Simulation summary

Within r²SCAN+rVV10, PaSeBr (Pmmn, no. 59) is found to have a states at Fermi level with spin-orbit coupling of 0.51 per eV per atom.

Ca3NiSn4 (Pmmn) was studied in r2SCAN, where its states at Fermi level with spin-orbit coupling equals 0.52 per eV per atom.

Within r2SCAN, Au$_{4}$AgCa$_{5}$ (P4/mmm, no. 123) is found to have a states at Fermi level with spin-orbit coupling of 0.65 per eV per atom.

Al$_{4}$AuAg$_{3}$Y$_{2}$ (P$\bar{4}$m2, no. 115) was studied in r2SCAN, where its states at Fermi level with spin-orbit coupling equals 0.45 per eV per atom.

Within r2SCAN, Ti$_{5}$Ge$_{2}$Sb (I4/mcm, no. 140) is found to have a states at Fermi level with spin-orbit coupling of 0.93 per eV per atom.

Os$_{3}$Sr$_{2}$B$_{5}$ (C2, no. 5) was studied in r2SCAN, where its states at Fermi level with spin-orbit coupling equals 0.34 per eV per atom.

Within r2SCAN, IrRh$_{5}$Zr$_{4}$ (C2/m, no. 12) is found to have a states at Fermi level with spin-orbit coupling of 0.40 per eV per atom and a cohesive energy with spin-orbit coupling of 6.37 eV/atom.

InPt$_{2}$Ca$_{8}$ (C2/m, no. 12) was studied in r2SCAN, where its states at Fermi level with spin-orbit coupling equals 0.62 per eV per atom.

CaYAu3 (Cmcm) was studied in r2SCAN, where its states at Fermi level with spin-orbit coupling equals 0.64 per eV per atom.

UCe$_{2}$Sr$_{3}$P$_{6}$ (C2/m, no. 12) was studied in r²SCAN+rVV10, where its states at Fermi level with spin-orbit coupling equals 0.89 per eV per atom.

SrMgAu2 (R-3m) was studied in r2SCAN, where its states at Fermi level with spin-orbit coupling equals 0.45 per eV per atom.

VCr$_{2}$K$_{3}$Te$_{6}$ (C2/m, no. 12) was studied in r²SCAN+rVV10, where its states at Fermi level with spin-orbit coupling equals 0.30 per eV per atom.

Ac$_{3}$Cu$_{2}$CmO$_{8}$ (P4mm, no. 99) was studied in r²SCAN+U, where its states at Fermi level with spin-orbit coupling equals 0.32 per eV per atom.

FePt8Al2 (C2/m) was studied in r2SCAN, where its states at Fermi level with spin-orbit coupling equals 0.66 per eV per atom and its cohesive energy with spin-orbit coupling equals 5.33 eV/atom.

AuTi$_{4}$C$_{2}$Sb (P$\bar{6}$m2, no. 187) was studied in r2SCAN, where its states at Fermi level with spin-orbit coupling equals 0.49 per eV per atom.

Within r2SCAN, Zn$_{3}$TaTi$_{2}$ (P4/mmm, no. 123) is found to have a states at Fermi level with spin-orbit coupling of 0.46 per eV per atom and a cohesive energy with spin-orbit coupling of 3.72 eV/atom.

Sn$_{4}$Cu$_{9}$Eu (I4/mcm, no. 140) was studied in r2SCAN, where its states at Fermi level with spin-orbit coupling equals 0.30 per eV per atom.

Zn$_{6}$TiHf$_{2}$ (P6/mmm, no. 191) was studied in r2SCAN, where its states at Fermi level with spin-orbit coupling equals 0.63 per eV per atom and its cohesive energy with spin-orbit coupling equals 3.09 eV/atom.

PtNi$_{3}$Y$_{2}$Si$_{4}$ (P$\bar{4}$m2, no. 115) was studied in r2SCAN, where its states at Fermi level with spin-orbit coupling equals 0.40 per eV per atom and its cohesive energy with spin-orbit coupling equals 5.51 eV/atom.

1T-PtSe2 (P-3m1) was studied in r²SCAN+rVV10, where its states at Fermi level with spin-orbit coupling equals 0.09 per eV per atom.

Within r2SCAN, Sn$_{6}$In$_{2}$Ba (Immm, no. 71) is found to have a states at Fermi level with spin-orbit coupling of 0.43 per eV per atom.

Within r2SCAN, Al$_{8}$Cu$_{4}$Th (I4/mmm, no. 139) is found to have a states at Fermi level with spin-orbit coupling of 0.36 per eV per atom.

Within r2SCAN, BiAuPd$_{2}$ (Fm$\bar{3}$m, no. 225) is found to have a states at Fermi level with spin-orbit coupling of 0.35 per eV per atom.

Within r2SCAN, Zn$_{4}$IrNi$_{15}$ (P4/mmm, no. 123) is found to have a states at Fermi level with spin-orbit coupling of 0.71 per eV per atom and a cohesive energy with spin-orbit coupling of 4.13 eV/atom.